{"formula": "Mg2Pd3As", "sg": "R-3m", "xc": "PBEsol+DMFT", "Sommerfeld coefficient γ [mJ/(mol K²)]": 5.568}
{"formula": "ZrTiCoIn", "sg": "P4mm", "xc": "PBEsol+DMFT", "Sommerfeld coefficient γ [mJ/(mol K²)]": 12.460}
{"formula": "NiAgCu4", "sg": "P-3m1", "xc": "PBEsol+DMFT", "Sommerfeld coefficient γ [mJ/(mol K²)]": 9.684}
{"formula": "YCo2Si2", "sg": "I4/mmm", "xc": "PBEsol+DMFT", "Sommerfeld coefficient γ [mJ/(mol K²)]": 7.980}
{"formula": "VPdPt2", "sg": "P4/mmm", "xc": "PBEsol+DMFT", "Sommerfeld coefficient γ [mJ/(mol K²)]": 42.12}
{"formula": "PdAu5", "sg": "Cmmm", "case": "same cell size and shape as NiAu5", "xc": "PBEsol+DMFT", "Sommerfeld coefficient γ [mJ/(mol K²)]": 4.326}
{"formula": "Cu3SF8", "sg": "C222", "xc": "PBEsol+DMFT", "Sommerfeld coefficient γ [mJ/(mol K²)]": 46.55}
{"formula": "CuNb2S6", "sg": "P-1", "xc": "PBEsol+DMFT", "Sommerfeld coefficient γ [mJ/(mol K²)]": 6.930}